Simulation summary

With r²SCAN+rVV10, we obtain for kesterite-type Cu2ZnSnS4(100) on a tetragonal SnO(001) substrate a work of separation (WoS) of 0.567 J m⁻², a closest atomic contact across the interface of 2.51 Å and an interfacial dipole of 0.489 eV.
With r²SCAN+rVV10, we obtain for bcc Cr(100) on a tetragonal SnO2(110) substrate (remark: this method failed a lab check: work of separation) a work of separation (WoS) of 2.39 J m⁻².
Calculations on orthorhombic CaH2(100) on a rhombohedral SrNiF6(10-10) substrate with r²SCAN+rVV10 yield a work of separation (WoS) of 2.70 J m⁻², a closest atomic contact across the interface of 2.22 Å and an interfacial dipole of -1.85 eV.
Calculations on defect chalcopyrite ZnIn2Te4(100) on a tetragonal MgF2(110) substrate with r²SCAN+rVV10 yield a work of separation (WoS) of 0.134 J m⁻², a closest atomic contact across the interface of 2.91 Å and an interfacial dipole of -0.137 eV.